Simulation summary

compound & space group & system & experiment & theory & remark & result \\
\hline
MoO(HSO$_{4}$)(SO$_{4}$) & P2$_{1}$/c & - & - & r2SCAN+U+rVV10 & - & electron mass within layers 50 m_e; electron density of states mass 18 m_e; effective density of conduction states at 300 K 1.9e+21 per cm³; distance to the next conduction band of its spin 0.00 eV; hole mass within layers 45 m_e; hole density of states mass 19 m_e \\
RhSb$_{3}$ & Im$\bar{3}$ & Sb-121 Mossbauer data & - & r²SCAN & - & isomer shift against InSb (Sb) -0.50 mm/s; quadrupole coupling (Sb) 7.24 mm/s; field gradient Vzz (Sb) -16.5 ×10²¹ V/m²; field gradient's asymmetry (Sb) 0.67 \\
AgBC$_{4}$N$_{4}$ & P$\bar{4}$3m & $\mathrm{Cu_{Ag}}$, 1 out of 4 & - & HSE06 & doubtful: it includes the strain energy of another functional's geometry & substitution energy -0.66 eV \\
IrTe$_{2}$/ML arsenene contact & - & - & - & r2SCAN+rVV10 & - & unrelaxed work of separation 0.384 J/m²; spacing 3.09 Å; work function of the contact 5.14 eV; change of vacuum level on adding the sheet -0.614 eV \\
SnOS & I4/m & - & SnOS (phase not stated): density = 5.31 g/cm³ (experimental, not X-ray) & r2SCAN+rVV10 & - & density 5.29 g/cm³; energy above competing phases 82 meV/atom; cohesive energy 4.29 eV/atom \\
amorphous InGaZnO4 & - & Ga vacancy & - & HSE06 & this method failed its lab check; a learned potential made the glass & standard deviation over sites of the transition level above valence band (-1/-2) 0.16 eV; standard deviation over sites of the transition level above valence band (-2/-3) 0.20 eV; standard deviation over sites of the transition level above valence band (-1/-3) 0.10 eV \\
Y$_{2}$Ni$_{3}$Ge$_{4}$ & Cmce & - & - & r²SCAN & - & resistivity times mean free path along worst axis 19.7 ×10⁻¹⁶ Ω m² \\
Ti4AgInN2 & P-6m2 & - & - & MGGAC & - & density of states within about 0.2 eV of the Fermi level 0.519 states/eV per atom \\
KAcCu$_{2}$H$_{6}$ & C2/c & - & - & r²SCAN & - & field gradient Vzz (Cu) 7.57 ×10²¹ V/m²; field gradient's asymmetry (Cu) 0.33; quadrupole coupling size (Cu) 40.2 MHz; highest NQR line (Cu) 20.5 MHz \\
La$_{3}$Ni$_{2}$Al$_{2}$ & Pbcm & - & - & r²SCAN & - & states at the Fermi level per eV per atom of its element (La 5d) 0.84; states at the Fermi level per eV per atom of its element (La 4f) 0.10; states at the Fermi level per eV per atom of its element (Ni 3d) 0.43; states at the Fermi level per eV per atom of its element (Al 3p) 0.55 \\
Rb(NH$_{3}$)$_{2}$Cl & Ibam & - & - & r2SCAN+rVV10 shifted to the HSE06 gap & - & refractive index at long wavelengths 1.56; electronic permittivity 2.43; refractive index at 589 nm 1.57; birefringence at long wavelengths 0.005; birefringence at 589 nm 0.005; Abbe number 58 \\
Fe$_{2}$CoB$_{2}$ & P4/mbm & - & - & r²SCAN & metallic, and in good metals electrons carry most of the heat & bulk over shear modulus 1.55; longitudinal sound speed 7.84 km/s; transverse sound speed 4.62 km/s; mean sound speed 5.12 km/s; Debye temperature 741 K; minimum lattice thermal conductivity 2.3 W/(m K) \\
Ti$_{4}$V$_{2}$Mo & R$\bar{3}$m & - & - & r²SCAN & - & resistivity times mean free path along worst axis 20.1 ×10⁻¹⁶ Ω m² \\
perovskite CeScO$_{3}$ & - & - & - & r2SCAN+U & - & largest spin moment within a sphere 0.93 μB; best other order less best altermagnet -0.1 meV per magnetic atom \\
amorphous HfAlO$_{x}$N$_{y}$ (Hf:Al = 82:18, O:N = 86:14) & - & - & - & r2SCAN+rVV10 & a learned potential made the glass & mean Born charge (Al) 3.00 e; mean Born charge (Hf) 4.88 e; mean Born charge (N) -3.02 e; mean Born charge (O) -2.47 e \\
Cs3OAt & P63/mmc & - & - & r2SCAN+rVV10 & - & elastic constant (C11) 21.4 GPa; elastic constant (C12) 7.7 GPa; elastic constant (C13) 4.2 GPa; elastic constant (C33) 32.0 GPa; elastic constant (C44) 5.3 GPa \\